First-principles data

With r2SCAN, we obtain for PtSn4 in Ccce a % change in a per 1% change in cell volume of 0.29, a percent change in lattice parameter b per 1% change in volume of 0.39 and a percentage change in lattice constant c for a volume change of 1% of 0.32.
Calculations on ZrVO4 in C2/m with r2SCAN+U yield a % change in a per 1% change in cell volume of 0.23, a percent change in lattice parameter b per 1% change in volume of 0.43 and a percentage change in lattice constant c for a volume change of 1% of 0.18.
Calculations on YCo2In in Pmma with r2SCAN yield a % change in a per 1% change in cell volume of 0.36, a percent change in lattice parameter b per 1% change in volume of 0.23 and a percentage change in lattice constant c for a volume change of 1% of 0.41.
Calculations on Ba4GeP in P4/mmm with r2SCAN yield a % change in a per 1% change in cell volume of 0.33 and a percentage change in lattice constant c for a volume change of 1% of 0.34.